First-principles data

[Boltzmann equation in r2SCAN, with S's mass set to 74.9] rhombohedral ZnGaAsS [R3m], temperature: 300, mass of: S, mass: 74.9: coherence fraction κC/(κP + κC) at 300 K from r2SCAN BTE calculations with one element's mass modified = 0.50 %, r2SCAN BTE 4ph share of heat-carrying phonon scattering at T = 300 K with mass substitution on one element = 9.5 %, Λ50 at 300 K (phonon BTE, r2SCAN, mass of one element changed) = 106.8 nm, r2SCAN phonon thermal conductivity in the a direction at 300 K from Boltzmann transport theory with one element's mass artificially altered = 16.91 W/(m K), phonon thermal conductivity along the b axis at T = 300 K from r²SCAN Boltzmann transport calculations with the mass of one atomic species modified = 16.91 W/(m K), c-axis lattice thermal conductivity at 300 K from the Boltzmann transport equation in r2SCAN with the atomic mass of one element altered = 16.22 W/(m K)
[r²SCAN] hexagonal CoNb4S8 [P63/mmc], (10-11) slab, outermost layer 2 S, subsurface 4 Nb: work function = 4.39 eV